tetragonal Ca2PdCu3Sn4 (space group P-4m2, tetragonal) was studied in DFT (r2SCAN), where its mean Bader charge on calcium atoms equals 1.43 e, its mean Bader charge on palladium atoms equals -0.86 e, its mean Bader charge on copper atoms equals -0.44 e and its mean Bader charge on tin atoms equals -0.17 e.
Within DFT (r2SCAN), tetragonal Ba2Zn4Ga3Sn (space group P-4m2, tetragonal) is found to have a mean Bader charge on barium atoms of 1.21 e, a mean Bader charge on zinc atoms of -0.21 e, a mean Bader charge on gallium atoms of -0.41 e and a mean Bader charge on tin atoms of -0.36 e.